Calculated properties

crystal & symmetry & method & result \\
\hline
CsRbLi2Te2 & P4mm & MACE-MPA-0 (machine-learned potential) & conventional cell volume 208.5 Å³; number of formula units Z 1 \\
tetragonal In$_{3}$Sb$_{2}$As & I$\bar{4}$m2, #119 & SevenNet-l3i5 (machine-learned potential) & conventional cell volume 410.1 Å³; number of formula units Z 2 \\
rhombohedral MgAl$_{2}$Se$_{2}$S$_{2}$ & R$\bar{3}$m, #166 & r2SCAN meta-GGA & conventional cell volume (hexagonal axes, Z = 3) 473.1 Å³ \\
tetragonal GeS$_{2}$ (germanium disulphide) & P4$_{2}$/nmc, #137 & vdW-DF & conventional cell volume 147.4 Å³; number of atoms in the cell 6; volume per atom 24.57 Å³ \\
orthorhombic ZnNi$_{5}$ & Cmmm, #65 & DFT (PBEsol) & conventional cell volume (Z = 2) 128.4 Å³ \\
monoclinic Cd$_{5}$ZnO$_{6}$ & C2/m, #12 & HSE06 hybrid DFT & conventional cell volume 299.8 Å³; number of atoms in the cell 24 \\
In4GaN5 & I4/m & r2SCAN meta-GGA & conventional cell volume 241.3 Å³; number of atoms in the cell 20 \\
hexagonal TaSiC$_{2}$ & P6$_{3}$mc, #186 & PBE+SOC & conventional cell volume 99.46 Å³; number of atoms in the cell 8; volume per atom 12.43 Å³ \\